First-principles data

monoclinic Pb₄Te₄SeS (P2/m)
functional: r2SCAN+rVV10
Pb-site bond length averaged over the 6 nearest neighbours: 3.081 Å